First-principles data

Compound  Space group  Theory  DOS(EF) [per eV per atom]
intermetallic YPdGa₅  P4/mmm  r²SCAN  0.34
Y₈CSe₃S₃  R3̄m  r²SCAN  0.43
intermetallic ScCu₅  P6/mmm  r²SCAN  0.51
intermetallic Sr₃Pd₇Zn₂  R3̄m  r²SCAN  0.37
AsP  P2₁/m  r²SCAN+rVV10  0.059
intermetallic CaPd₂In₂  P2₁/m  r²SCAN  0.44
barium palladium germanide (Ba₂PdGe₂)  C2/m  r²SCAN  0.42
Ca3AgGe3  C2/m  r²SCAN  0.21